First-principles data

r²SCAN+rVV10 gives rhombohedral Ac3N3Br in R-3 a site moments (N) of 0.05 μB.

r2SCAN predicts that orthorhombic CuCrTiS4 in Ima2 has a states at the Fermi level of 0.028 per eV per atom.

r2SCAN predicts that monoclinic Na3Np2PuS6 in C2/m has an energy above hull of 0.0 meV/atom, a cohesive energy of 4.68 eV/atom and a density of 5.66 g/cm³.

HSE06 predicts that a (110) surface slab of YSi2 (~8 Å thick, outermost Y replaced by Lu) has a work function of 3.9 eV.